Calculated properties

* La2Pt4Ga3Si in P-4m2: r²SCAN N(EF) 0.53 per eV per atom
* Bi2CoO6 in P42/mnm: r²SCAN+U N(EF) 0.14 per eV per atom
* TaPt2Zn2 in Cmmm: r²SCAN N(EF) 0.31 per eV per atom
* Ca2Ag9Sn in R-3m: r²SCAN N(EF) 0.31 per eV per atom